First-principles data

Calculations on single-layer Bi2Se3 on a Ta2Se electrode with r²SCAN+rVV10 yield an ideal work of separation (unrelaxed) of 0.323 J/m2, an interlayer distance of 3.24 Å, a WF of the contact of 3.86 eV and a ΔE_vac on adding the sheet of 0.790 eV.
With r²SCAN+rVV10, we obtain for monolayer GaTe on Ti(0001) an ideal work of separation (unrelaxed) of 1.52 J/m2, an interlayer distance of 2.46 Å, a WF of the contact of 4.54 eV and a ΔE_vac on adding the sheet of -0.314 eV.
With r²SCAN+rVV10, we obtain for single-layer GaS on a MoSi2(110) electrode an ideal work of separation (unrelaxed) of 0.560 J/m2, an interlayer distance of 2.88 Å, a WF of the contact of 4.22 eV and a ΔE_vac on adding the sheet of -0.112 eV.
Calculations on single-layer h-BN on a Mg(10-10) electrode with r²SCAN+rVV10 yield an ideal work of separation (unrelaxed) of 0.214 J/m2, an interlayer distance of 3.591 Å, a WF of the contact of 3.645 eV and a ΔE_vac on adding the sheet of -0.444 eV.
With r²SCAN+rVV10, we obtain for single-layer PdSe2 on an Al(100) electrode (remark: the sheet didn't stay whole) an ideal work of separation (unrelaxed) of 3.22 J/m2, an interlayer distance of 1.78 Å, a WF of the contact of 4.43 eV and a ΔE_vac on adding the sheet of 0.939 eV.
Calculations on single-layer SnS on a Pb(100) electrode with r²SCAN+rVV10 yield an ideal work of separation (unrelaxed) of 0.438 J/m2, an interlayer distance of 3.187 Å, a WF of the contact of 3.945 eV and a ΔE_vac on adding the sheet of 0.009 eV.
Calculations on single-layer ZrS2 on an IrTe2 electrode with r²SCAN+rVV10 yield an ideal work of separation (unrelaxed) of 0.278 J/m2, an interlayer distance of 3.328 Å and a WF of the contact of 5.123 eV.
With r²SCAN+rVV10, we obtain for single-layer α-In2Se3 (tetrahedral In down) on a Ti2CCl2 electrode an ideal work of separation (unrelaxed) of 0.220 J/m2, an interlayer distance of 3.45 Å, a WF of the contact of 4.64 eV and a ΔE_vac on adding the sheet of 1.41 eV.
With r²SCAN+rVV10, we obtain for single-layer GaTe on a HfTe2 electrode an ideal work of separation (unrelaxed) of 0.243 J/m2, an interlayer distance of 3.607 Å, a WF of the contact of 4.885 eV and a ΔE_vac on adding the sheet of -0.108 eV.
With r²SCAN+rVV10, we obtain for monolayer SnS on graphite an ideal work of separation (unrelaxed) of 0.293 J/m2, an interlayer distance of 3.461 Å, a WF of the contact of 4.528 eV and a ΔE_vac on adding the sheet of 0.259 eV.
With r²SCAN+rVV10, we obtain for monolayer PtTe2 on Ti3C2Cl2 an ideal work of separation (unrelaxed) of 0.236 J/m2, an interlayer distance of 3.60 Å, a WF of the contact of 4.53 eV and a ΔE_vac on adding the sheet of 0.108 eV.
Calculations on monolayer HfS2 on PtTe2 with r²SCAN+rVV10 yield an ideal work of separation (unrelaxed) of 0.270 J/m2, an interlayer distance of 3.40 Å, a WF of the contact of 4.37 eV and a ΔE_vac on adding the sheet of 0.747 eV.